Calculated properties

rVV10 run on Kr [Im-3m, No. 229] (remark: doubtful: two programs disagree under rVV10) finished: unit cell volume (2 atoms) = 86.13 Å³
PBEsol run on HfBeGe [P-6m2, No. 187] finished: volume of the conventional unit cell = 43.20 Å³, number of atoms in the cell = 3
PBEsol+D3(BJ) run on Na2CdBr4 [Cmmm, No. 65] finished: unit cell volume = 375.5 Å³, number of formula units Z = 2
r²SCAN+U run on CaNi(SeO3)2 [P21/c, No. 14] finished: unit-cell volume = 253.0 Å³, number of atoms in the cell = 20
r2SCAN run on CsRh3PbTe2 [R-3m, No. 166] finished: conventional cell volume (hexagonal axes) = 664.6 Å³, number of formula units Z = 3
r2SCAN run on Zr15WO9N16 [R3, No. 146] finished: volume of the unit cell (hexagonal axes) = 1562 Å³, number of formula units Z = 3
PBE run on NaCl-type ThSe finished: unit cell volume (8 atoms) = 209.8 Å³
HISS+SOC run on MgLi2SnTe4 [I-4] finished: cell volume V (16 atoms) = 522.7 Å³
PBE0 run on Pb3Sn3S2Se4 [P-3m1, No. 164] finished: volume of the unit cell = 326.1 Å³, number of atoms in the cell = 12, volume per atom = 27.18 Å³
HSE06 run on CsRbMgI4 [I4mm, No. 107] finished: volume of the conventional unit cell (Z = 2) = 641.8 Å³
OFR2 run on PtCoO2 [R-3m] finished: cell volume (hexagonal axes, Z = 3) = 121.7 Å³
HSE06 run on Rh2CuAl3 [P2/m] finished: unit cell volume = 79.29 Å³, number of atoms in the cell = 6
PBE run on HoCoCd2Ga3 [P-4m2, No. 115] finished: volume of the unit cell = 136.6 Å³, number of atoms in the cell = 7
mBEEF run on CoPtNi2GeSi [P4mm] finished: unit-cell volume = 72.11 Å³, number of atoms in the cell = 6, volume per atom = 12.02 Å³
PBEsol run on hcp Pb [P63/mmc] finished: unit cell volume = 59.64 Å³, number of atoms in the cell = 2, volume per atom = 29.82 Å³
r²SCAN+U run on Mn2SiO5 [C2/c, No. 15] finished: volume of the conventional unit cell = 360.3 Å³, number of atoms in the cell = 32, volume per atom = 11.26 Å³